GaIn4Sb5 in I-4m2 by r2SCAN → unit cell volume 678.8 Å³, number of atoms in the cell 20, volume per atom 33.94 Å³
F4SSe3Zn4 in P1 by PBEsol → unit cell volume (12 atoms) 247.2 Å³
MgO2Ti in P6_3/mmc by HSE06 → cell volume V 74.00 Å³, number of formula units Z 2
VNiSb in P4/nmm by r2SCAN → unit cell volume 93.42 Å³, number of atoms in the cell 6
Mo7Zr in P4/mmm by EAM (force field) → cell volume V (Z = 1) 129.3 Å³
Br6LiMnTc in P312 by r2SCAN+U+rVV10 → unit-cell volume (9 atoms) 231.9 Å³
Pb2S2SeSn2Te in Cm by r2SCAN → unit cell volume 459.4 Å³, number of formula units Z 2
MnO3Si in R-3 by r2SCAN → volume of the conventional unit cell (hexagonal axes) 283.8 Å³, number of atoms in the cell 30